{"formula": "Rb2TlSbO4", "sg": "I-4", "xc": "r²SCAN", "energy above hull [meV/atom]": 79, "cohesive energy [eV/atom]": 3.63, "density [g/cm³]": 5.20, "formation energy with spin-orbit coupling [eV/atom]": -1.418}
{"formula": "BaSeS2", "sg": "C2/c", "xc": "r²SCAN+rVV10", "energy above hull [meV/atom]": 90, "cohesive energy [eV/atom]": 3.99, "density [g/cm³]": 4.20}
{"formula": "Tl4YNp3S8", "sg": "R-3m", "xc": "r²SCAN+rVV10", "energy above hull [meV/atom]": 5, "cohesive energy [eV/atom]": 4.87, "density [g/cm³]": 7.26, "formation energy with spin-orbit coupling [eV/atom]": -1.473}
{"formula": "Rb2Pu3AsO12", "sg": "P-1", "xc": "r²SCAN+U", "energy above hull [meV/atom]": 137, "density [g/cm³]": 6.23}
{"formula": "RbMgMnCl6", "sg": "C2", "xc": "r²SCAN+U+rVV10", "energy above hull [meV/atom]": 48, "density [g/cm³]": 2.49}
{"formula": "gadolinium oxychloride", "sg": "P4/nmm", "xc": "r²SCAN", "energy above hull [meV/atom]": 0.0, "cohesive energy [eV/atom]": 6.10, "density [g/cm³]": 6.62}
{"formula": "21R-Ba7Ca2Mn5O20", "xc": "r²SCAN+U", "energy above hull [meV/atom]": 0.0, "density [g/cm³]": 5.40}
{"formula": "Sr4NiO6", "sg": "R-3c", "xc": "r²SCAN+U", "energy above hull [meV/atom]": 18, "density [g/cm³]": 5.36}
{"formula": "LiCe2TiO6", "sg": "P2_1/c", "xc": "r²SCAN+U", "energy above hull [meV/atom]": 46, "density [g/cm³]": 6.05}
{"formula": "GdBiO2Br2", "sg": "P4mm", "xc": "r²SCAN+rVV10", "energy above hull [meV/atom]": 3, "cohesive energy [eV/atom]": 4.83, "density [g/cm³]": 7.57, "formation energy with spin-orbit coupling [eV/atom]": -2.171}
{"formula": "La2MoO6", "sg": "I4_1/acd", "xc": "r²SCAN", "energy above hull [meV/atom]": 0.0, "cohesive energy [eV/atom]": 6.57, "density [g/cm³]": 5.78}
{"formula": "LiInP2Se6", "sg": "C2", "xc": "r²SCAN+rVV10", "energy above hull [meV/atom]": 0.0, "cohesive energy [eV/atom]": 3.29, "density [g/cm³]": 4.49}
{"formula": "SiOCl2", "sg": "P-1", "xc": "r²SCAN+rVV10", "energy above hull [meV/atom]": 16, "cohesive energy [eV/atom]": 4.64, "density [g/cm³]": 2.14}
{"formula": "K3Ru2Br9", "sg": "P6_3/m", "xc": "r²SCAN+rVV10", "energy above hull [meV/atom]": 0.0, "cohesive energy [eV/atom]": 3.20, "density [g/cm³]": 4.29}
{"formula": "Fe2V2O7", "sg": "C2/m", "xc": "r²SCAN+U", "energy above hull [meV/atom]": 33, "density [g/cm³]": 3.99}
{"formula": "BaGa(BO3)F2", "sg": "P63/m", "xc": "r²SCAN", "energy above hull [meV/atom]": 0.0, "cohesive energy [eV/atom]": 5.72, "density [g/cm³]": 5.08}
{"formula": "TlHgO", "sg": "C2/m", "xc": "r²SCAN+rVV10", "energy above hull [meV/atom]": 33, "cohesive energy [eV/atom]": 2.48, "density [g/cm³]": 10.12, "formation energy with spin-orbit coupling [eV/atom]": -0.472}
{"formula": "orthorhombic CuGeO3", "sg": "Pmma", "xc": "r²SCAN+rVV10", "energy above hull [meV/atom]": 61, "cohesive energy [eV/atom]": 4.75, "density [g/cm³]": 5.23, "experiment": "density 5.11 g/cm³"}
{"formula": "Ga2TiF8", "sg": "C2/m", "xc": "r²SCAN+U", "energy above hull [meV/atom]": 91, "density [g/cm³]": 3.86}
{"formula": "C20H28CuN10O8", "sg": "P-1", "xc": "r²SCAN+rVV10", "energy above hull [meV/atom]": 336, "cohesive energy [eV/atom]": 4.57, "density [g/cm³]": 1.67}
{"formula": "C12H13N3O5", "sg": "P-1", "xc": "r²SCAN+rVV10", "energy above hull [meV/atom]": 301, "cohesive energy [eV/atom]": 4.85, "density [g/cm³]": 1.60}
{"formula": "BaPr2Sc2O7", "sg": "P42/mnm", "xc": "r²SCAN", "remark": "4f levels left out", "energy above hull [meV/atom]": 0.0, "density [g/cm³]": 5.95}
{"formula": "CsNiO2", "sg": "C2/c", "xc": "r²SCAN+U", "energy above hull [meV/atom]": 14, "density [g/cm³]": 4.21}
{"formula": "InI2F", "sg": "Immm", "xc": "r²SCAN+rVV10", "energy above hull [meV/atom]": 22, "cohesive energy [eV/atom]": 2.94, "density [g/cm³]": 5.27, "formation energy with spin-orbit coupling [eV/atom]": -1.326}
{"formula": "Ba3Sc2Ge4O14", "sg": "C2", "xc": "r²SCAN", "energy above hull [meV/atom]": 1, "cohesive energy [eV/atom]": 5.74, "density [g/cm³]": 4.94}
{"formula": "CsTl2AtF2", "sg": "P2_1/m", "xc": "r²SCAN+rVV10", "energy above hull [meV/atom]": 4, "density [g/cm³]": 7.14, "formation energy with spin-orbit coupling [eV/atom]": -1.715}
{"formula": "Tl2PbTa2O7", "sg": "I4/mmm", "xc": "r²SCAN", "energy above hull [meV/atom]": 20, "cohesive energy [eV/atom]": 5.83, "density [g/cm³]": 9.86, "formation energy with spin-orbit coupling [eV/atom]": -2.199}
{"formula": "ZnGaPS", "sg": "R3m", "xc": "r²SCAN", "energy above hull [meV/atom]": 25, "cohesive energy [eV/atom]": 3.39, "density [g/cm³]": 4.12}
{"formula": "SOBr2", "sg": "Pca2_1", "xc": "r²SCAN+rVV10", "energy above hull [meV/atom]": 0.0, "cohesive energy [eV/atom]": 2.66, "density [g/cm³]": 3.34}
{"formula": "AlThSbO6", "sg": "P312", "xc": "r²SCAN", "energy above hull [meV/atom]": 22, "cohesive energy [eV/atom]": 6.15, "density [g/cm³]": 7.00, "formation energy with spin-orbit coupling [eV/atom]": -2.915}
{"formula": "Cs3CeSc2Te6", "sg": "C2/m", "xc": "r²SCAN+rVV10", "energy above hull [meV/atom]": 15, "cohesive energy [eV/atom]": 4.05, "density [g/cm³]": 5.12, "formation energy with spin-orbit coupling [eV/atom]": -1.528}
{"formula": "LiAgNpCl6", "sg": "P-31c", "xc": "r²SCAN+rVV10", "energy above hull [meV/atom]": 0.0, "cohesive energy [eV/atom]": 3.81, "density [g/cm³]": 4.27, "formation energy with spin-orbit coupling [eV/atom]": -1.848}